r2SCAN+rVV10 predicts that hexagonal CdS(10-10)/CuInSe2(101) has a separation work of 0.62 J/m^2, a distance between the closest film and substrate atoms of 2.53 Å and an interface dipole Δ of -0.32 eV. r²SCAN predicts that AsCdKO4 (space group R-3, no. 148) has a d_NN(As–O) of 1.67 Å, a d_NN(Cd–O) of 2.26 Å and a d_NN(K–O) of 2.60 Å. RPA@r2SCAN gives CuPSiTi (space group P4/nmm, no. 129) a heat of formation of -0.55 eV atom⁻¹. DD-RSH-CAM gives a Te vacancy defect (VTe) in GaLaTe2 (space group P2_1/m, no. 11) (2e (0.72, 0.25, 0.93)) a charge-state transition level (2−/3−) referenced to the VBM of 1.15 eV and a charge-state transition level (2−/3−) under the CBM of 0.22 eV. r²SCAN gives GaNd3O6 (space group Cmc2_1, no. 36) a bulk modulus of 137 GPa. GGA-PBEsol predicts that BaSrI3Cl (space group R3m) has a hole eff. mass (directional harmonic avg.) of 0.859 mₑ and a max. Γ phonon freq. (computed cell) of 133.4 cm⁻¹. r2SCAN+rVV10 predicts that BaZrN2(001)/GaP(110) has a separation work of 0.427 J/m^2, a shortest nearest-neighbor distance across the interface of 3.25 Å and an interface dipole Δ of -1.82 eV. r²SCAN gives SnAs2Se4 (space group Cmcm) an energy above the convex hull of 108 meV per atom, a crystal binding energy relative to isolated atoms of 2.87 eV atom⁻¹, a D_calc of 5.61 g/cm^3 and a formation energy E_f calculated with spin–orbit coupling (SOC) of -0.139 eV atom⁻¹. r²SCAN gives Rb2LiPbF6 (space group R-3m) a main component V_zz of the EFG tensor at Li of 0.36 ×10²¹ V/m², a lithium electric field gradient (EFG) asymmetry parameter of 0.00, a Li quadrupolar coupling magnitude of 0.351 MHz and a frequency of the uppermost Li NQR line of 0.175 MHz. r2SCAN + spin-orbit coupling predicts that Ba3OSb2 (space group Pbam, no. 55) (remark: The undoped crystal's own electrons and holes change the coefficient by 10 μV/K or more up to 10¹⁸ per cm³ at 600 K and up to 10¹⁹ at 900 K, and the second set's often at heavier doping and lower temperature too. Those values, of which some even have their sign reversed, hang on the gap, and on giving electrons and holes the same relaxation time. r2SCAN usually makes a gap too narrow. HSE06 gives these bands a gap of 0.90 eV) has an a-axis electrical conductivity per relaxation time σ/τ of the undoped material at 300 K of 8.9e-06 ×10¹⁸ per Ω m s, an a-axis electrical conductivity per relaxation time σ/τ of the undoped material at 600 K of 0.011 ×10¹⁸ per Ω m s, an a-axis electrical conductivity per relaxation time σ/τ of the undoped material at 900 K of 0.15 ×10¹⁸ per Ω m s, a b-axis electrical conductivity per relaxation time σ/τ of the undoped material at 300 K of 2.1e-05 ×10¹⁸ per Ω m s, a b-axis electrical conductivity per relaxation time σ/τ of the undoped material at 600 K of 0.025 ×10¹⁸ per Ω m s and a b-axis electrical conductivity per relaxation time σ/τ of the undoped material at 900 K of 0.29 ×10¹⁸ per Ω m s. r²SCAN predicts that GaNi14Rh (space group Amm2, no. 38) has a N_3d(E_F) of Ni in states/(eV·Ni atom) of 1.13, a N_4d(E_F) of Rh in states/(eV·Rh atom) of 0.70, a N_4s(E_F) of Ga in states/(eV·Ga atom) of 0.12 and a N_4p(E_F) of Ga in states/(eV·Ga atom) of 0.18. HSE06 + spin-orbit coupling gives holes in the valence band of Ag2BaS3SnTe (space group P1, no. 1) a S at carrier concentration 1e+18 cm⁻³ and T = 900 K of 545 μV K⁻¹, a S at carrier concentration 1e+19 cm⁻³ and T = 900 K of 349 μV K⁻¹ and a S at carrier concentration 1e+20 cm⁻³ and T = 900 K of 167 μV K⁻¹. r²SCAN gives the H-H pair (H_{i}–H_{i}) in N2OSi2 (space group Cmc2_1, no. 36) (remark: the host may rearrange around H_i–H_i(-2)) a metastable charge-state transition level (−/2−) referenced to the VBM of 3.61 eV. r²SCAN gives CoMoP (space group Pnma, no. 62) a C11 of 392 GPa, a C12 of 211 GPa, a C13 of 175 GPa, a C22 of 394 GPa, a C23 of 181 GPa and a C33 of 467 GPa. r²SCAN gives ordered PbS0.5Te0.5 (space group C2/m, no. 12) a heat of formation of -0.57 eV atom⁻¹. r²SCAN gives CuF6HgRb2 (space group I4/mmm, no. 139) an effective density of states in the valence band at 300 K of 7.2e+19 cm^-3, an energy offset ΔE to the next same-spin valence band of 1.05 eV and a ΔE to VB top of opposite spin of 0.43 eV. r²SCAN predicts that NiCu3 (space group Cmmm) has a real part ε_1 of the complex permittivity for 633 nm light of -13 and an imaginary relative permittivity (2nk) at 633 nm of 15. r²SCAN gives Ba2Se5Zn3 (space group I4/mmm, no. 139) a heat of formation of -1.13 eV atom⁻¹. r2SCAN with HSE06 band edges gives a Be vacancy defect (VBe) in BeCd3S4 (space group P-43m, no. 215) (under the most favorable growth conditions for the defect) (remark: further charges may be stable) an E_f(q = +4, E_F = E_VBM) of 0.52 eV, an E_f(q = +3, E_F = E_VBM) of 0.70 eV, an E_f(q = +2, E_F = E_VBM) of 0.79 eV, an E_f(q = 0, E_F = E_VBM) of 2.56 eV, an E_f(q = -1, E_F = E_VBM) of 3.24 eV and an E_f(q = -2, E_F = E_VBM) of 4.49 eV. r²SCAN gives Co8CuSc3 (space group R3m, no. 160) a number of electrons in occupied 3d states per Sc atom of 2.0, a band center ε_3d − E_F of occupied Sc states of -2.33 eV, a number of electrons in occupied 3d states per Co atom of 7.8, a band center ε_3d − E_F of occupied Co states of -2.68 eV, a number of electrons in occupied 3d states per Cu atom of 9.7 and a band center ε_3d − E_F of occupied Cu states of -2.85 eV. r²SCAN gives CoCr2Se4 (1 0 0) (space group C2/m, no. 12) (top layer Cr, then Se, from the bulk band edges) a valence band maximum below the vacuum level of 6.39 eV. r2SCANh predicts that KLiSn2Te3 (space group P4/nmm) has a cell volume per atom of 32.8 Å3/atom. HSE gives a substitutional Te impurity at the As site (TeAs) in As2Rh (space group P2_1/c, no. 14) (4e (0.34, 0.63, 0.13)) (remark: further charges may be stable) a charge-state transition level (+/0) referenced to the VBM of 0.71 eV and a donor ionization energy (+/0) of 0.01 eV. r²SCAN predicts that Y3Co2In (space group P4/mmm) has a density of electronic states at ε_F of 0.44 per eV per atom. r²SCAN predicts that AuGa2Sr2 (space group C2/m, no. 12) has a C11 of 53.7 GPa, a C12 of 39.1 GPa, a C13 of 23.1 GPa, a C22 of 65.7 GPa, a C23 of 31.7 GPa and a C33 of 66.6 GPa. dielectric-dependent PBE0 predicts that the Ga0.6Hf0.4O1.24N0.31/GaN interface (remark: a learned potential made the glass) has a computed E_g of the dielectric of 4.632 eV. r²SCAN gives La2Zn3 (space group Fdd2, no. 43) a resistivity–mean free path product along the worst axis of 25.7 ×10⁻¹⁶ Ω m². r²SCAN predicts that Mg2PdAg (space group Fm-3m) has a plasma energy of 8.27 eV, a Fermi-surface rms average of v_F of 11.7 ×10⁵ m/s and a figure of merit ρ_0λ of 8.59 ×10⁻¹⁶ Ω m². HSE12s predicts that Cu3Si (space group P6_3/mmc, no. 194) has a DOS near E_F (about ±0.2 eV) of 0.227 states/eV per atom. GGA-PBEsol gives Hf substituting for Sc in Sc6Si2C (space group Fm-3m) (1 in 24) a substitution energy E_sub of 0.33 eV. r2SCAN + spin-orbit coupling gives AuCoPd2 (space group R-3m, no. 166) a m_orb(Co) for M ∥ c of 0.115 Bohr magnetons, a m_orb(Pd) for M ∥ c of 0.023 Bohr magnetons and a local orbital moment on Co for spin quantisation along the a axis of 0.085 Bohr magnetons. r²SCAN predicts that CNi3Zn (space group Pm-3m, no. 221) has a main component V_zz of the EFG tensor at Ni of 2.08 ×10²¹ V/m², a nickel electric field gradient (EFG) asymmetry parameter of 0.00, a Ni quadrupolar coupling magnitude of 8.14 MHz, a frequency of the uppermost Ni NQR line of 4.07 MHz, a main component V_zz of the EFG tensor at Zn of 0.00 ×10²¹ V/m² and a main component V_zz of the EFG tensor at C of 0.00 ×10²¹ V/m².